DFT results

PET-OMAD-S (machine-learned potential) gives LiMg<sub>3</sub> in Fm-3m a unit-cell volume of 340.0 Å³, a number of formula units Z of 4 and a volume per atom of 21.25 Å³.
r2SCAN+rVV10 predicts that TlSbSe<sub>2</sub> in P2<sub>1</sub>/m has a unit-cell volume of 448.2 Å³ and a number of formula units Z of 4.
Stillinger-Weber (force field) gives Hg<sub>4</sub>SeTe<sub>3</sub> in Cm a unit-cell volume of 515.9 Å³ and a number of atoms in the cell of 16.
r2SCAN predicts that Ti<sub>6</sub>Sn<sub>2</sub>As in P-62m has a unit-cell volume of 161.2 Å³, a number of formula units Z of 1 and a volume per atom of 17.91 Å³.
r2SCAN+rVV10 gives KMnO2 in P2_1/m a unit-cell volume of 106.9 Å³, a number of atoms in the cell of 8 and a volume per atom of 13.36 Å³.
r2SCAN predicts that WSn<sub>2</sub> in P6<sub>4</sub>22 has a unit-cell volume (Z = 3) of 174.9 Å³.
SevenNet-l3i5 (machine-learned potential) predicts that Zr<sub>4</sub>CN<sub>3</sub> in Cmmm has a unit-cell volume of 200.3 Å³ and a number of formula units Z of 2.
PBEsol predicts that Sc<sub>2</sub>Pd<sub>2</sub>Sn in P4/mbm has a unit-cell volume of 185.0 Å³ and a number of atoms in the cell of 10.